First-principles data

Zr₂CN in P4/mmm, no. 123; GGA-PBEsol; S(298.15 K) 69.64 J/(mol K)
SrPd₂Si₂ in I4/mmm, no. 139; PBEsol, quasi-harmonic to first order, at constant pressure; isobaric heat capacity Cp at room temperature (PBEsol) 121.0 J/(mol K)
hexagonal WC in P-6m2, no. 187; GGA-PBEsol; softest optical mode frequency at q = 0 (negative if unstable) 589.5 cm⁻¹; direction-averaged CLTE at room temperature 3.424 10⁻⁶/K; in-plane (⊥ c) coefficient of linear thermal expansion at room temperature 3.586 10⁻⁶/K; CTE ∥ c at room temperature 3.101 10⁻⁶/K; thermodynamic Grüneisen parameter γth at room temperature 1.488; isobaric heat capacity Cp at room temperature 35.18 J/(mol K); vs expt.: linear thermal expansion coefficient = 5.2 10⁻⁶/K (hexagonal, 293 to 2073 K), linear thermal expansion coefficient = 4.9 10⁻⁶/K (hexagonal, single crystal, in the basal plane, 293 to 1073 K), linear thermal expansion coefficient = 4.9 10⁻⁶/K (along c), heat capacity = 8.53 cal/(mol K) (293 K)
HfZrN2 in P4/mmm; PET-OMAD-S (machine-learned potential); direction-averaged CLTE at room temperature 6.296 10⁻⁶/K; thermodynamic Grüneisen parameter γth at room temperature 1.715; isobaric heat capacity Cp at room temperature 79.04 J/(mol K); S(298.15 K) 82.88 J/(mol K)
Y2ScC4S in Imm2; PBEsol, quasi-harmonic to first order, at constant pressure; isobaric heat capacity Cp at room temperature (PBEsol) 160.8 J/(mol K)
Ni3Sb in Pmmn; r2SCAN, harmonic, at constant volume; r2SCAN harmonic phonon heat capacity at 298 K 94.4 J/(mol K)
ScNb₄GaSi₃ in P-1, no. 2; PBEsol, quasi-harmonic to first order, at constant pressure, with the electrons' part, if any; isobaric heat capacity Cp at room temperature (PBEsol) 201.6 J/(mol K)
HfZr₄Sb₄ in Cmcm, no. 63; PBEsol, harmonic; ratio of upper to lower edge frequency of the lowest phonon band gap (PBEsol, 1 if no gap) 1; PBEsol zero-point energy 25.8 meV atom⁻¹; vibrational entropy at 298 K (PBEsol) 335.7 J/(mol K); constant-volume heat capacity at 298 K (PBEsol, harmonic approximation) 215.1 J/(mol K)
Er₂NiGe₆ in Amm2, no. 38; a learned potential, quasi-harmonic to first order, at constant pressure, on a structure that the potential relaxed and DFT didn't; Cp at room temperature (MLIP) 217.8 J/(mol K)
cubic LiI; LDA; direction-averaged CLTE at room temperature 41.35 10⁻⁶/K; thermodynamic Grüneisen parameter γth at room temperature 1.992; isobaric heat capacity Cp at room temperature 51.14 J/(mol K); S(298.15 K) 80.42 J/(mol K); vs expt.: linear thermal expansion coefficient = 59.3 10⁻⁶/K (298 K), Grüneisen parameter = 2.19 (NaCl structure, from thermal data), heat capacity = 50.28 J/(mol K) (298.15 K), standard entropy = 87 J/(mol K) (298 K)
Ba3Hf2Ta2O12 in P-4m2; PET-OMAD, quasi-harmonic to first order, at constant pressure (on a structure that the potential relaxed and DFT didn't); Cp at room temperature (MLIP) 391 J/(mol K)
antiperovskite CdCNi₃ in Pm-3m, no. 221; PET-OMAD-S (machine-learned potential); softest optical mode frequency at q = 0 (negative if unstable) 133.0 cm⁻¹; direction-averaged CLTE at room temperature 10.40 10⁻⁶/K; thermodynamic Grüneisen parameter γth at room temperature 1.910; isobaric heat capacity Cp at room temperature 109.00 J/(mol K); S(298.15 K) 140.60 J/(mol K)
PtO in P4₂/mmc, no. 131; r2SCAN, harmonic, at constant volume; r2SCAN harmonic phonon heat capacity at 298 K 37.6 J/(mol K)
Na in Im-3m, no. 229; GGA-PBEsol (remark: doubtful); direction-averaged CLTE at room temperature 58.76 10⁻⁶/K; thermodynamic Grüneisen parameter γth at room temperature 1.224; isobaric heat capacity Cp at room temperature 26.48 J/(mol K); S(298.15 K) 48.84 J/(mol K); vs expt.: linear thermal expansion coefficient = 70.6 10⁻⁶/K (bcc), Grüneisen parameter = 1.25 (bcc), heat capacity = 28.4 J/(mol K) (bcc, 298 K), standard entropy = 51.47 J/(mol K) (298 K)
Heusler TiNi₂Ga; PET-OMAD-S (machine-learned potential); softest optical mode frequency at q = 0 (negative if unstable) 119.9 cm⁻¹; direction-averaged CLTE at room temperature 14.37 10⁻⁶/K; thermodynamic Grüneisen parameter γth at room temperature 2.303; isobaric heat capacity Cp at room temperature 96.52 J/(mol K); S(298.15 K) 132.08 J/(mol K)
Co₃B in Pnma, no. 62, double counting: fixed, kelvin: 600; PBEsol+DMFT at 600 K with a fixed double counting, paramagnetic; paramagnetic DMFT band gap 0.0 eV; DMFT mass enhancement 1.9; DMFT electronic specific heat coefficient per formula unit 40.7 mJ/(mol K²); largest long-lived local moment along one axis in paramagnetic DMFT 0.5 Bohr magnetons; highest DMFT-calculated instantaneous local moment along the quantization axis 1.53 Bohr magnetons; vs expt.: Co3B (Pnma): band gap = 0 eV (a metal, no gap), Sommerfeld coefficient = 21.148 mJ/(mol K²)